Calculated properties

Calculations on KFeSe2 (C2/c) (at 300 K) with r²SCAN+rVV10 yield a frequency below which heat is carried (50%) of 41 cm-1 and a frequency below which heat is carried (90%) of 237 cm-1.
Calculations on triclinic CaGe2O5 (at 600 K) with r²SCAN yield a frequency below which heat is carried (50%) of 82 cm-1 and a frequency below which heat is carried (90%) of 273 cm-1.